formula, space group, functional, result
TaHfVC₃, "P3̄m1, #164", DFT (PBEsol), unit-cell volume 127.4 Å³; number of formula units Z 2; volume per atom 10.62 Å³
rock-salt TaC, Fm-3m, r2SCAN meta-GGA, unit-cell volume 89.19 Å³; number of atoms in the cell 8